formula, symmetry, theory, "constant-volume heat capacity (Cv, 50 K) [J/(mol K)]", "constant-volume heat capacity (Cv, 100 K) [J/(mol K)]", "constant-volume heat capacity (Cv, 200 K) [J/(mol K)]", "constant-volume heat capacity (Cv, 298 K) [J/(mol K)]", "constant-volume heat capacity (Cv, 600 K) [J/(mol K)]", "constant-volume heat capacity (Cv, 1000 K) [J/(mol K)]"
CaIn2SnO6, R3, r2SCAN, 27, 79, 157, 197, 234, 244